[r²SCAN] monoclinic Nb2O15P4 [P21], O 1s, reference: IrO2, in space group 136: binding energy from the valence band top = 529.29 eV, binding energy shift = -0.71 eV, initial state part of the shift = -3.40 eV, screening part of the shift = 2.69 eV
[r²SCAN] cubic As3Ga4Sb [P-43m], As 3d, reference: arsenic, in space group 166: binding energy from the valence band top = 40.64 eV, binding energy shift = -1.06 eV, initial state part of the shift = -1.27 eV, screening part of the shift = 0.21 eV
[r²SCAN] Sr2PtIrO6 [C2/m], O 1s core level, reference: IrO2, in space group 136: binding energy from the valence band top = 528.71 eV, binding energy shift = -1.29 eV, initial state part of the shift = -1.48 eV, screening part of the shift = 0.19 eV
[r²SCAN] SrGd2O4 [Pnma], Sr 3d core level, reference: strontium, in space group 225: binding energy from the valence band top = 131.43 eV, binding energy shift = -2.77 eV, initial state part of the shift = -4.28 eV, screening part of the shift = 1.51 eV